We ran r²SCAN+rVV10 on amorphous Zn52In33Si15 oxide (remark: a learned potential made the glass) and found that its density is 5.572 g/cm³, its Young's modulus is 94.124 GPa, its mean coordination of the cations is 4.665, its mean bond length is 2.012 Å and its formation energy is -1.903 eV/atom.

When AlHf2Mn8Nb [P3m1] is calculated with r2SCAN, the shear modulus is 80.3 GPa, the Young's modulus is 184 GPa, the Poisson ratio is 0.15, the density is 8.49 g/cm³, the hydrostatic bulk modulus is 87.0 GPa and the universal anisotropy index is 0.07.

When AgI6NaPu [P312] is calculated with r²SCAN+U, the energy above hull is 68 meV/atom and the density is 5.24 g/cm³.

We ran r2SCAN on La2AgCuO2Te2 [P-4m2] and found that its bulk modulus is 70 GPa.

When CaGa5Pt [P4/mmm] is calculated with r2SCAN (remark: metallic, and in good metals electrons carry most of the heat), the bulk over shear modulus is 1.92, the longitudinal sound speed is 4.15 km/s, the transverse sound speed is 2.30 km/s, the mean sound speed is 2.56 km/s, the Debye temperature is 289 K and the minimum lattice thermal conductivity is 0.70 W/(m K).

When chromium hopping between interstitial positions in zinc-blende AsB (q=+1, unpaired electrons: 5) is calculated with r2SCAN (remark: this method missed its lab check), the migration barrier (in all three dimensions) is 1.71 eV.

When amorphous Ni50B40Mo10 is calculated with r2SCAN (remark: a learned potential made the glass), the Kubo-Greenwood resistivity at 300 K is 176 μΩ cm.

We ran r²SCAN+rVV10 on AtGdSe [Pmmn] and found that its Neel temperature is 2.9 K, its mean field temperature is 9.0 K, its Curie Weiss temperature is -18 K, its magnon bandwidth is 0.95 meV and its fastest magnon speed is 0.62 km/s.

When titanium incorporated on the tantalum sublattice in CuRb2Se4Ta [Fddd] (optimal growth conditions for forming the defect) is calculated with r²SCAN+rVV10 with HSE06 band edges (remark: further charges may be stable), the formation energy with Fermi level in mid gap is -0.01 eV.

We ran r2SCAN on HfInZr2 [P4/mmm] and found that its states at the Fermi level is 0.91 per eV per atom.

When KIn(BF4)2 [P-3] is calculated with r2SCAN, the electrons per atom (filled shells, B 2p) is 0.8, the band centre from the valence band top (filled shells, B 2p) is -6.37 eV, the electrons per atom (filled shells, F 2p) is 5.6 and the band centre from the valence band top (filled shells, F 2p) is -4.17 eV.

We ran r²SCAN + SOC on electrons in Na2PdP2O7 [C2/c] (remark: The electrons are so heavy that they may hop rather than move in bands, which the calculation assumes) and found that its Seebeck coefficient at 900 K (doping 1e+18 per cm³) is -774 μV/K, its Seebeck coefficient at 900 K (doping 1e+19 per cm³) is -575 μV/K, its Seebeck coefficient at 900 K (doping 1e+20 per cm³) is -376 μV/K and its Seebeck coefficient at 900 K (doping 1e+21 per cm³) is -172 μV/K.

When As3Eu3OTa [Pnma] is calculated with r²SCAN+rVV10, the site moments (Ta) is 0.07 μB and the site moments (O) is -0.04 μB.

We ran r²SCAN+rVV10 on Li2N2Sn [P-3m1] and found that its bulk modulus is 131 GPa.

When Cs2S3 [Cmc21] is calculated with r²SCAN+rVV10 and r²SCAN, the strongest infrared line is 448 cm-1, the strongest infrared line's intensity is 216 km/mol, the total infrared intensity is 519 km/mol and the highest polar longitudinal frequency is 466 cm-1.

We ran r2SCAN on IrAg [P2/m] (no spin) and found that its theoretical band gap is 0.00 eV.